Simulation summary

According to r2SCAN+U, SrFe2O5 [No. 13] has a cell volume (80 atoms) of 945.6 Å³.
According to GGA-PBEsol, NiLaO3 [No. 74] has a volume of the conventional unit cell of 218.7 Å³, a number of formula units Z of 4 and a volume per atom of 10.93 Å³.
According to PET-OMAD-S (machine-learned potential), RbLiCu2Te2 [P-3m1] has a cell volume V of 141.0 Å³, a number of formula units Z of 1 and a volume per atom of 23.50 Å³.
At the PET-OMat-S+D3(BJ) (machine-learned potential) level, Sb2Se3 [No. 62] shows a volume of the conventional unit cell of 528.1 Å³, a number of atoms in the cell of 20 and a volume per atom of 26.41 Å³.
According to r²SCAN, RuLa2C4 [No. 72] has a unit cell volume of 443.2 Å³, a number of formula units Z of 4 and a volume per atom of 15.83 Å³.
At the r²SCAN level, RhGeO4 [Cmmm] shows a unit cell volume (Z = 2) of 119.3 Å³ and a volume per atom of 9.940 Å³.
According to GGA-PBE, B2 BeTi has a unit cell volume (Z = 1) of 25.20 Å³.
At the r²SCAN level, HfSc2O5 [No. 2] shows a volume of the unit cell (16 atoms) of 196.8 Å³.
According to SevenNet-l3i5 (machine-learned potential), wurtzite AlP [P63mc] has a conventional cell volume of 83.45 Å³ and a number of atoms in the cell of 4.
According to LDA, BN [F-43m] has a cell volume V (8 atoms) of 46.06 Å³ and a volume per atom of 5.758 Å³.
At the GGA-PBEsol level, InGaN2 [R-3m] shows a conventional cell volume (hexagonal axes) of 131.9 Å³ and a number of atoms in the cell of 12.
According to r2SCAN+rVV10, SnTl2Se2 [No. 164] has a cell volume (Z = 1) of 149.4 Å³.
According to MS1, AlInTi2 [No. 123] has a volume of the conventional unit cell of 70.28 Å³ and a number of formula units Z of 1.
At the SevenNet-l3i5 (machine-learned potential) level, crednerite MnCuO2 shows a volume of the conventional unit cell of 97.03 Å³, a number of formula units Z of 2 and a volume per atom of 12.13 Å³.
At the HSE level, LiC2HO2 [No. 2] shows a volume of the unit cell of 120.4 Å³ and a number of formula units Z of 2.
According to r²SCAN, SnLaCsF6 [No. 150] has a conventional cell volume (18 atoms) of 314.9 Å³ and a volume per atom of 17.49 Å³.
At the GGA-PBEsol level, Bi4HgMgCa2 [No. 119] shows a unit cell volume of 445.5 Å³ and a number of atoms in the cell of 16.
At the r²SCAN level, Mg5S4Te [I-4] shows a volume of the conventional unit cell (20 atoms) of 491.1 Å³ and a volume per atom of 24.56 Å³.
At the r2SCAN+rVV10 level, Lu2CdSe4 [Fd-3m] shows a cell volume V (Z = 8) of 1521 Å³ and a volume per atom of 27.16 Å³.
At the GGA-PBEsol level, Pd2GaNb [No. 22] shows a unit cell volume (Z = 4) of 242.2 Å³.
According to PET-OMAD-S (machine-learned potential), Ba2GaNbO6 [Pmm2] (remark: doubtful) has a volume of the unit cell (Z = 1) of 131.4 Å³ and a volume per atom of 13.14 Å³.
According to SevenNet-l3i5 (machine-learned potential), eta-AuSn4 [Ccce] has a volume of the conventional unit cell (20 atoms) of 526.7 Å³.
According to GGA-PBEsol, CrNb4N5 [No. 87] has a unit cell volume of 203.2 Å³ and a number of formula units Z of 2.
At the r²SCAN level, CsH [No. 227] shows a cell volume of 505.1 Å³ and a number of atoms in the cell of 16.